GaAl7O12 in R-3, electrons
functional: r2SCAN+SOC
highest power factor over relaxation time (300 K): 2.7 ×10¹⁰ W/(m K² s)
highest power factor over relaxation time (600 K): 7.4 ×10¹⁰ W/(m K² s)
highest power factor over relaxation time (900 K): 13 ×10¹⁰ W/(m K² s)

HgCd2SeS2 in Cmc21, electrons
functional: HSE06+SOC
highest power factor over relaxation time (300 K): 1.4 ×10¹⁰ W/(m K² s)
highest power factor over relaxation time (600 K): 3.8 ×10¹⁰ W/(m K² s)
highest power factor over relaxation time (900 K): 6.8 ×10¹⁰ W/(m K² s)

KScH<sub>2</sub>As<sub>2</sub>O<sub>8</sub> in C2/c, no. 15, electron transport
functional: HSE06+SOC
highest power factor over relaxation time (300 K): 3.0 ×10¹⁰ W/(m K² s)
highest power factor over relaxation time (600 K): 8.1 ×10¹⁰ W/(m K² s)
highest power factor over relaxation time (900 K): 14 ×10¹⁰ W/(m K² s)

cubic antiperovskite Sr<sub>3</sub>PN, hole carriers
functional: r2SCAN+SOC
remark: The undoped crystal's own electrons and holes change the coefficient by 10 μV/K or more up to 10¹⁸ per cm³ at 900 K, and the second set's often at heavier doping and lower temperature too. Those values hang on the gap, and on giving electrons and holes the same relaxation time. r2SCAN usually makes a gap too narrow. HSE06 gives these bands a gap of 1.29 eV
highest power factor over relaxation time (300 K): 8.0 ×10¹⁰ W/(m K² s)
highest power factor over relaxation time (600 K): 26 ×10¹⁰ W/(m K² s)
highest power factor over relaxation time (900 K): 55 ×10¹⁰ W/(m K² s)